{"formula": "Li2Ti2O5", "sg": "C2/m", "xc": "r2SCAN", "hole mass (at 7° from [101]) [m_e]": 1.1, "hole mass (along b) [m_e]": 7.6, "hole mass (at 28° from c) [m_e]": 8.2}
{"formula": "orthorhombic C14H16CuN6S2", "sg": "Cmc21", "xc": "r2SCAN+rVV10", "hole mass (along c) [m_e]": 1.6, "hole mass (along b) [m_e]": 2.7, "hole mass (along a) [m_e]": 22}
{"formula": "monoclinic Na3 S6 Sr2 Ta1", "sg": "C2/m", "xc": "r2SCAN", "hole mass (normal to the ab plane) [m_e]": 0.97, "hole mass (along a) [m_e]": 2.5, "hole mass (along b) [m_e]": 2.5}
{"formula": "Bi4CoFe3O12", "sg": "P1", "xc": "r2SCAN+U", "hole mass (at 10° from [1−11]) [m_e]": 1.9, "hole mass (at 19° from b) [m_e]": 3.0, "hole mass (at 14° from the normal to the bc plane) [m_e]": 6.1}